DFT results

compound	symmetry	case	theory	result
ordered MgGe0.5Si0.5N2	Pmn21	(110) face, slab thickness = 8.4 Å	r2SCAN+D3(BJ)-ATM	surface electron affinity 2.44 eV
I-42d SiO2(101) on R-3m RbPrSe2(10-14)	-	-	r2SCAN+rVV10	shortest nearest-neighbor distance across the interface 2.25 angstrom